Computed values

We ran r²SCAN on Zr2Pd3In (P-3m1, No. 164) and found that its number of 5p electrons per indium atom in filled states is 2.5 and its occupied In 5p band center relative to the Fermi level is -2.86 eV.

We ran r²SCAN on ScNiB2 (Pnma, No. 62) and found that its absorption cross section per unit volume of a small sphere in water from 400 to 700 nm is 22 μm²/μm³ and its absorption cross section per unit volume of a small sphere in water from 700 to 1350 nm is 4.2 μm²/μm³.

When YbCo3P2 (Pmmn, No. 59) is calculated with r²SCAN, the E_form is -0.8 eV/atom.

When Eu4Ir (I41/amd, No. 141) is calculated with r²SCAN, the plasma frequency is 1.86 eV, the rms band velocity at the Fermi level is 2.31 ×10⁵ m/s, the interconnect figure of merit ρλ is 38.0 ×10⁻¹⁶ Ω m², the minimum plasma frequency is 1.83 eV, the highest plasma frequency ωp in any direction is 1.87 eV and the ρ × λ (best axis) is 36.8 ×10⁻¹⁶ Ω m².

We ran r²SCAN on BiInTaO6 (P42nm, No. 102) (remark: has imaginary modes; without LO-TO splitting) and found that its highest optical phonon frequency at Γ is 782 1/cm.

We ran HSE06 on a neutral native Y interstitial in MgY2S3 (P-3m1, No. 164) (relative to the pure elements, supercell of 24 atoms) (remark: doubtful: it includes the strain energy of another functional's geometry) and found that its E_f is 4.7 eV.

When Zn3STe2 (I212121, No. 24) is calculated with LDA, the electronic DOS in a window of about ±0.4 eV centered on the Fermi energy is 0.064 states/eV per atom.

We ran HSE06+SOC on p-type conduction in Ta3SBr7 (Cm, No. 8) (remark: The holes are so heavy that they may hop rather than move in bands, which the calculation assumes) and found that its thermoelectric power at 900 K and a carrier density of 1e+18 cm⁻³ is 756 μV/K, its thermoelectric power at 900 K and a carrier density of 1e+19 cm⁻³ is 598 μV/K, its thermoelectric power at 900 K and a carrier density of 1e+20 cm⁻³ is 399 μV/K and its thermoelectric power at 900 K and a carrier density of 1e+21 cm⁻³ is 196 μV/K.

When the (110) surface of CaAg2TeSe4 (Imma) (11.3 Å film) is calculated with PET-OMAD-S (machine-learned potential), the surface energy σ is 0.3 J/m^2.

When a self-trapped electron in Zn3BeSe4 (I-42m) is calculated with r²SCAN (remark: no self-trapped carrier was found), the self-trapping energy is 0.00 eV.

We ran HSE06+SOC on BaSn2 (P-3m1, No. 164) and found that its σ/τ at zero doping and T = 300 K is 6.3 ×10¹⁸ per Ω m s, its σ/τ at zero doping and T = 600 K is 13 ×10¹⁸ per Ω m s and its σ/τ at zero doping and T = 900 K is 21 ×10¹⁸ per Ω m s.

When a random solid solution of ZnSn0.25Si0.75P2 (I-42d, No. 122) is calculated with HSE06, the calculated energy gap including spin-orbit interaction is 1.97 eV.

When La2AuSb4 (P-4m2, No. 115) is calculated with r2SCAN+rVV10, the volume per atom is 29 A^3/atom.

We ran r2SCAN+rVV10 on Ba2CuZrS5 (Cmc21, No. 36) and found that its B0 is 49 GPa.

When NdV2O6(IO3) (Pbcm, No. 57) is calculated with r2SCAN shifted to the HSE06 gap (remark: 4f levels left out), the optical absorption edge at 1 μm⁻¹ (direct transitions only) is 3.99 eV, the calculated excess of the optical onset over the energy gap is 0.09 eV, the optical absorption edge at 10 μm⁻¹ (direct transitions only) is 4.39 eV, the optical absorption coefficient for vertical transitions at a wavelength of 589 nm is 0.00 per μm and the photovoltaic efficiency limit of a 0.5 μm film from direct optical transitions is 0.0 %.

When CsErZnO3 (Cmcm, No. 63) is calculated with r²SCAN, the shear modulus μ is 28 GPa and the E-modulus is 73 GPa.

When C14H14F3NO2 (P-1, No. 2) is calculated with r2SCAN+rVV10, the energy above the hull (EAH) is 247 meV atom⁻¹, the cohesive energy (E_coh) is 4.89 eV/atom and the mass density is 1.57 g/cm3.

When NdAl3(BO3)4 (R32) is calculated with r²SCAN, the density of states effective mass for electrons is 6.1 m_e, the effective density of states in the conduction band at 300 K is 3.8e+20 cm⁻³, the energy separation to the next conduction band is 0.47 eV, the valence-band hole effective mass is 12 m_e, the density of states effective mass of holes is 8.4 m_e and the effective valence band density of states (300 K) is 6.1e+20 cm⁻³.

We ran LDA on L12 CrPt3 and found that its electronic DOS in a window of about ±0.4 eV centered on the Fermi energy is 1.141 states/eV per atom, its near-EF spin polarization is 59.11 % and its maximum local spin moment is 2.588 μB. Experimentally, it has an ordered moment of 2.22 μB (for Cr, 300 K, ordered alloy).

We ran HSE06 on CsTlMn2Cl6 (C2/c, No. 15) and found that its calculated band gap is 4.9 eV.

We ran r²SCAN on YSi (Cmcm, No. 63) and found that its C11 is 158 GPa, its C12 is 54.8 GPa, its C13 is 61.9 GPa, its C22 is 146 GPa, its C23 is 46.4 GPa and its C33 is 177 GPa.

When C12H24Cl2CuN4O18Sr2 (P-1, No. 2) is calculated with r2SCAN+rVV10, the density of states effective mass for electrons is 14 m_e, the effective density of states in the conduction band at 300 K is 1.4e+21 cm⁻³, the CB1–CB2 separation within the CBM spin channel is 0.59 eV, the energy separation to the opposite-spin conduction band minimum is 0.57 eV, the density of states effective mass of holes is 11 m_e and the effective valence band density of states (300 K) is 8.7e+20 cm⁻³.

When interstitial O in Y2ZnO4 (C2/m) (in the growth that favours it most) is calculated with r2SCAN with HSE06 band edges, the formation energy ΔEf with the Fermi level at the center of the bandgap is -0.25 eV.

We ran r2SCAN+rVV10 on Sr(HSeO3)2 (P-1, No. 2) (remark: without LO-TO splitting) and found that its highest optical phonon frequency at Γ is 3282 1/cm.

When Y2ScGaO (P4/mmm, No. 123) is calculated with r²SCAN, the E_form is -1.6 eV/atom.

We ran r²SCAN on Cs2KMoBr3F3 (Fmm2, No. 42) and found that its highest Gamma-point phonon wavenumber of the calculated cell is 469.9 1/cm.

We ran r²SCAN on CaHfF6 (Cmme, No. 67) and found that its ΔE(VB1–VB2) is 0.06 eV.

When ScTiCu4GaAl (P4/mmm, No. 123) is calculated with r²SCAN, the ħω_p (intraband, unscreened) is 4.33 eV, the lowest bulk plasmon energy is 14.99 eV, the solar absorptance of an opaque sample is 50 %, the fraction of daylight transmitted by a 10-nm-thick film is 38 %, the spectral width of the indefinite-permittivity range is 0.00 eV and the mean imaginary dielectric constant ε₂ due to interband transitions at wavelengths of 800 to 2500 nm is 22.

We ran r²SCAN on HfNb8 (C2/m, No. 12) and found that its mean Bader charge on hafnium atoms is 0.71 e and its mean Bader charge on niobium atoms is -0.09 e.

When Li4Be3(PO4)3Cl (P-43n) is calculated with r²SCAN, the rms atomic displacement of lithium per Cartesian direction at 0 K is 0.085 Å, the rms atomic displacement of beryllium per Cartesian direction at 0 K is 0.058 Å, the rms atomic displacement of phosphorus per Cartesian direction at 0 K is 0.039 Å, the rms atomic displacement of oxygen per Cartesian direction at 0 K is 0.055 Å and the rms atomic displacement of chlorine per Cartesian direction at 0 K is 0.062 Å.

When La2H2Te2SeS (Pm, No. 6) is calculated with r²SCAN, the reciprocal of the direction-averaged inverse hole effective mass is 0.718 m_e, the Hill-averaged shear modulus GH is 15.86 GPa, the Young's modulus E in the Hill approximation is 40.27 GPa, the highest Gamma-point phonon wavenumber of the calculated cell is 2364 1/cm, the νH is 0.270 and the isotropic aggregate VP is 3.195 km s⁻¹.

When Ni2RhPt8 (P-1, No. 2) is calculated with r²SCAN, the total magnetic moment per atom is 0.5 μ_B/atom.